First-principles data

Within r2SCAN, YCo2P2 (space group I4/mmm) is found to have a ΔE_hull of 0.0 meV/atom, an atomisation energy per atom of 5.10 eV atom⁻¹, a DOS at the Fermi level of 0.40 per eV per atom, an unenhanced Sommerfeld coefficient γ of 4.65 mJ/(mol K²) and a ρ of 6.50 g cm⁻³. Ag2PtBa (space group R3m, no. 160) was studied in r2SCAN, where its ΔE_hull equals 102 meV/atom, its atomisation energy per atom equals 3.72 eV atom⁻¹, its DOS at the Fermi level equals 0.40 per eV per atom, its unenhanced Sommerfeld coefficient γ equals 3.72 mJ/(mol K²), its ρ equals 8.78 g cm⁻³ and its E_form (SOC) equals -0.333 eV atom⁻¹. Al2AuCu3 (space group C2/m, no. 12) was studied in r2SCAN, where its ΔE_hull equals 95 meV/atom, its atomisation energy per atom equals 3.89 eV atom⁻¹, its DOS at the Fermi level equals 0.22 per eV per atom, its unenhanced Sommerfeld coefficient γ equals 3.12 mJ/(mol K²), its ρ equals 9.02 g cm⁻³ and its E_form (SOC) equals -0.190 eV atom⁻¹. Within r2SCAN+rVV10, Pt3PdBa8 (space group R-3m, no. 166) is found to have a ΔE_hull of 1 meV/atom, an atomisation energy per atom of 3.99 eV atom⁻¹, a DOS at the Fermi level of 0.44 per eV per atom, an unenhanced Sommerfeld coefficient γ of 12.4 mJ/(mol K²), a ρ of 5.57 g cm⁻³ and an E_form (SOC) of -0.568 eV atom⁻¹. Within r2SCAN, Rh4Ti (space group I4/m, no. 87) is found to have a ΔE_hull of 74 meV/atom, an atomisation energy per atom of 5.76 eV atom⁻¹, a DOS at the Fermi level of 0.66 per eV per atom, an unenhanced Sommerfeld coefficient γ of 7.80 mJ/(mol K²) and a ρ of 10.92 g cm⁻³. Within r2SCAN, CaRh3Ga2 (space group P6/mmm) is found to have a ΔE_hull of 3 meV/atom, an atomisation energy per atom of 4.71 eV atom⁻¹, a DOS at the Fermi level of 0.50 per eV per atom, an unenhanced Sommerfeld coefficient γ of 7.14 mJ/(mol K²) and a ρ of 7.91 g cm⁻³. IrTi3Se8 (space group R-3m, no. 166) was studied in r2SCAN+rVV10, where its ΔE_hull equals 59 meV/atom, its atomisation energy per atom equals 4.69 eV atom⁻¹, its DOS at the Fermi level equals 0.37 per eV per atom, its unenhanced Sommerfeld coefficient γ equals 10.4 mJ/(mol K²), its ρ equals 6.07 g cm⁻³ and its E_form (SOC) equals -1.023 eV atom⁻¹. Within r2SCAN, Sc5ZrIn4 (space group P4/mmm) is found to have a ΔE_hull of 49 meV/atom, an atomisation energy per atom of 3.99 eV atom⁻¹, a DOS at the Fermi level of 0.62 per eV per atom, an unenhanced Sommerfeld coefficient γ of 14.7 mJ/(mol K²) and a ρ of 5.69 g cm⁻³.